First-principles data

According to PET-OMat-S (machine-learned potential), NbW3CN3 in Pmm2 has a conventional cell volume of 84.70 Å³ and a number of formula units Z of 1.